compound	symmetry	functional	result
CoGa₂Al₆	P-62m	r²SCAN	interband contribution to ε_2 at 0.5 eV 38; interband contribution to ε_2 at 0.75 eV 29; interband contribution to ε_2 at 1 eV 35; interband contribution to ε_2 at 1.25 eV 24; interband contribution to ε_2 at 1.5 eV 30; interband contribution to ε_2 at 2 eV 44
Ca₂Au₃As	Fmmm	r²SCAN	interband contribution to ε_2 at 3 eV 7.9; interband contribution to ε_2 at 5 eV 6.1
TiRhGe	P-62m	r²SCAN	interband contribution to ε_2 at 0.5 eV 43; interband contribution to ε_2 at 0.75 eV 34; interband contribution to ε_2 at 1 eV 33; interband contribution to ε_2 at 1.25 eV 30; interband contribution to ε_2 at 1.5 eV 28; interband contribution to ε_2 at 2 eV 22
Zr₃Cu₄Ga₄	Immm	r²SCAN	interband contribution to ε_2 at 3 eV 11; interband contribution to ε_2 at 5 eV 12
InMo₃Se₃	P6₃/m	r²SCAN	interband contribution to ε_2 at 3 eV 16; interband contribution to ε_2 at 5 eV 15
Ca₂Pd₃PtGa₄	P-4m2	r²SCAN	interband contribution to ε_2 at 0.5 eV 114; interband contribution to ε_2 at 0.75 eV 55; interband contribution to ε_2 at 1 eV 37; interband contribution to ε_2 at 1.25 eV 28; interband contribution to ε_2 at 1.5 eV 23; interband contribution to ε_2 at 2 eV 12
TmRhIn	P-62m	r²SCAN	interband contribution to ε_2 at 3 eV 13; interband contribution to ε_2 at 5 eV 7.1
BaPd₅P₂	Immm	r²SCAN	interband contribution to ε_2 at 3 eV 10; interband contribution to ε_2 at 5 eV 5.3